VSe (B8_1, P63/mmc, 4 atoms per cell) | measured | conventional cell volume 69 Å³